[r2SCAN] antifluorite beryllium carbide: shear modulus G = 243 GPa, Young modulus = 524 GPa [observed: Young's modulus 313.81 GPa (293 K)]
[r2SCAN] Nb3GaGe in Pmc21: shear modulus G = 105 GPa, Young modulus = 265 GPa
[r2SCAN+rVV10] Cs3(P2O2F10)(PF6) in P-1: shear modulus G = 9 GPa, Young modulus = 24 GPa
[r2SCAN] Y3As2P in #164: shear modulus G = 59.3 GPa, Young modulus = 144 GPa, ν = 0.21, crystallographic density D_x = 5.14 g/cm^3, incompressibility K = 84.1 GPa, universal anisotropy index (5G_V/G_R + K_V/K_R − 6) = 0.40
[r2SCAN] TiTaFe2 in #123: shear modulus G = 90.8 GPa, Young modulus = 230 GPa, ν = 0.27, crystallographic density D_x = 10.3 g/cm^3, incompressibility K = 165 GPa, universal anisotropy index (5G_V/G_R + K_V/K_R − 6) = 0.05
[PBEsol] Ti8C4N3 in #12: shear modulus G = 182 GPa, Young modulus = 440 GPa
[r2SCAN] V3SiN in #63: shear modulus G = 120 GPa, Young modulus = 308 GPa
[r2SCAN+U] manganese(IV) selenite in #14: shear modulus G = 29 GPa, Young modulus = 70 GPa